Simulation summary

1. MnFe2Al3 (space group P4/mmm): PET-OMat-S (machine-learned potential) cell volume (Z = 1) 73.11 Å³
2. SiAs2S5 (space group #166): r2SCAN+rVV10 cell volume (hexagonal axes) 469.4 Å³, number of formula units Z 3
3. Cu2HgIn2Se5 (space group #8): PBEsol+D3 cell volume 489.6 Å³, number of formula units Z 2
4. CaMgP2Te3Se3 (space group #1): PET-MAD-S 1.6+D3(BJ) (machine-learned potential) cell volume (Z = 1) 282.5 Å³, volume per atom 28.25 Å³
5. Al4AsN3 (space group #215): DFT-LDA cell volume 101.3 Å³, number of formula units Z 1, volume per atom 12.67 Å³
6. Mg4CeNdSi4 (space group #139): SevenNet-0 (machine-learned potential) cell volume (Z = 2) 418.4 Å³
7. Cr3F7 (space group C2/c): r2SCAN+U cell volume (40 atoms) 583.2 Å³, volume per atom 14.58 Å³
8. Al5InN6 (space group P4/mmm): r2SCAN meta-GGA cell volume (12 atoms) 109.7 Å³
9. RbCeAuTe3 (space group #63): r2SCAN+rVV10 cell volume 805.0 Å³, number of formula units Z 4
10. GdBiI5Br (space group #1): r2SCAN+rVV10 cell volume 335.2 Å³, number of formula units Z 1
11. K2CrCl3F (space group #71): r2SCAN+U cell volume 330.3 Å³, number of formula units Z 2
12. ZrV2Ga4 (space group #139): HSE06 hybrid DFT cell volume 213.0 Å³, number of formula units Z 2
13. CsBeF3 (space group #62): r2SCAN+rVV10 cell volume (Z = 4) 349.8 Å³
14. yttrium sesquibromide (space group #12): r2SCAN+rVV10 cell volume 589.6 Å³, number of formula units Z 4
15. InAlTe2 (space group #31): r2SCAN+rVV10 cell volume 242.6 Å³, number of atoms in the cell 8
16. In2B3As2Sb3 (space group #44): HSE06 hybrid DFT cell volume (Z = 2) 435.6 Å³
17. NaCa2SbTe4 (space group Cm): r2SCAN meta-GGA cell volume (16 atoms) 514.9 Å³
18. B4As3P (space group #215): r2SCAN meta-GGA cell volume (Z = 1) 105.3 Å³
19. RuNiGaMg (space group #47): GGA-PBEsol cell volume 52.88 Å³, number of formula units Z 1
20. TaNbN2 (space group #25): GGA-PBEsol cell volume 85.21 Å³, number of formula units Z 2, volume per atom 10.65 Å³
21. MgHgF2 (space group R-3m): GGA-PBEsol cell volume (hexagonal axes) 211.0 Å³, number of atoms in the cell 12
22. ScAl3N4 (space group #156): vdW-DF2 cell volume 95.60 Å³, number of formula units Z 1
23. Ruddlesden-Popper Ba3Zr2S7 (space group #136): revPBE cell volume (Z = 4) 1330 Å³
24. Pb3CGe2 (space group #156): LAK cell volume 178.6 Å³, number of atoms in the cell 6